DFT results

r²SCAN run on Mg8RhZn2 (space group C2/m) finished: CIE L* = 88, CIELAB a* (+ red, − green) = -1, CIELAB b* (+ yellow, − blue) = -1, C* value in CIELAB color space = 2
r2SCAN+rVV10 run on Y6BiSb5 (space group C2/m) finished: CIE L* = 69, CIELAB a* (+ red, − green) = 0.00, CIELAB b* (+ yellow, − blue) = 1, C* value in CIELAB color space = 1